First-principles data

Fe3CoSi4 in P3, double counting: fixed, bands: r2scan, kelvin: 600
functional: r2SCAN+DMFT at 600 K with a fixed double counting, paramagnetic, with an assumed rate for phonons
remark: sensitive to the assumed scattering
paramagnetic-state thermoelectric power at 600 K from dynamical mean-field theory: -45 μV K⁻¹